DFT results

Calculations on YPtAl2 (Cmcm) with the RPA on formation and cohesion (on r2SCAN's orbitals) yield a formation energy by the RPA of -1.06 eV per atom and a cohesive energy by the RPA of 5.13 eV per atom.